r2SCAN meta-GGA gives AgScIn2Br6 (space group Fm-3m) a unit cell volume (Z = 4) of 1272 Å³ and a volume per atom of 31.79 Å³. DFT (PBEsol) predicts that Ta5NbC3N3 (space group Amm2) has a cell volume of 277.8 Å³ and a number of formula units Z of 2. DFT (PBEsol) predicts that V2Ru4GaSi (space group P42/mmc) has a unit-cell volume of 207.4 Å³ and a number of formula units Z of 2. r2SCAN+D3(BJ) gives InPO (space group C2/m) a volume of the conventional unit cell (Z = 4) of 228.8 Å³. DFT-LDA gives β-SnTe a unit cell volume of 244.4 Å³, a number of atoms in the cell of 8 and a volume per atom of 30.55 Å³. r2SCAN+rVV10 predicts that C10H6Br6HgN2 (space group C2/m) has a unit cell volume of 1598 Å³ and a number of atoms in the cell of 100. r2SCAN meta-GGA predicts that Co13Pt3 (space group Amm2) has a unit cell volume of 375.0 Å³ and a number of formula units Z of 2. HSE06 hybrid DFT predicts that Mg4GeSe2S3 (space group Cm) has a unit-cell volume (20 atoms) of 384.1 Å³ and a volume per atom of 19.20 Å³. PBE+U predicts that Mg2NiAs2O8 (space group P21/c) has a volume of the conventional unit cell of 354.9 Å³ and a number of atoms in the cell of 26. HSE06 hybrid DFT gives MnIrNiAl (space group Pmmm) (remark: doubtful: it relaxed to a cell whose proportions differ from the given one's by over 8%) a unit-cell volume (Z = 1) of 53.06 Å³. r2SCAN meta-GGA predicts that RbGe3As3 (space group Pnma) has a cell volume (28 atoms) of 800.2 Å³. r2SCAN meta-GGA predicts that BaSr8In2 (space group C2/m) has a volume of the conventional unit cell of 1069 Å³ and a number of atoms in the cell of 22. GFN1-xTB (tight binding) gives In2GaAlP2As2 (space group Cm) a unit cell volume of 382.0 Å³, a number of formula units Z of 2 and a volume per atom of 23.87 Å³. PET-OMat-S (machine-learned potential) gives Ta4CoNi3Si4 (space group Pmm2) a unit cell volume of 183.3 Å³ and a number of atoms in the cell of 12. GAM predicts that Fe6SnGe (space group P4/mmm) has a unit cell volume of 107.3 Å³ and a number of formula units Z of 1. r2SCAN meta-GGA gives Sr(OH)2 (space group Pnma) a cell volume (20 atoms) of 232.6 Å³. DFT (PBEsol) predicts that Mo4Rh8Co3Ni (space group Cm) has a volume of the conventional unit cell (32 atoms) of 417.4 Å³ and a volume per atom of 13.04 Å³. r2SCAN meta-GGA predicts that VFe2Pd4Pt2 (space group C2/m) (remark: doubtful) has a volume of the conventional unit cell of 257.6 Å³ and a number of formula units Z of 2. r2SCAN meta-GGA gives Y2ScCu4Ge2Si2 (space group Immm) a cell volume of 362.6 Å³, a number of formula units Z of 2 and a volume per atom of 16.48 Å³. DFT (PBE) predicts that InGaAlSb3 (space group P3m1) has a conventional cell volume (6 atoms) of 193.4 Å³. DFT (PBE) predicts that Lu2VAsO8 (space group I-4m2) has a unit cell volume of 315.2 Å³, a number of formula units Z of 2 and a volume per atom of 13.13 Å³. r2SCAN meta-GGA predicts that Y6Ge2PSe3 (space group C2/m) has a unit-cell volume of 589.0 Å³ and a number of formula units Z of 2. HSE06 hybrid DFT gives Ir2NiSn (space group P4/mmm) a unit cell volume of 57.88 Å³, a number of atoms in the cell of 4 and a volume per atom of 14.47 Å³. r2SCAN meta-GGA predicts that SrZnSn5 (space group Cmc21) has a volume of the unit cell (Z = 4) of 887.9 Å³ and a volume per atom of 31.71 Å³.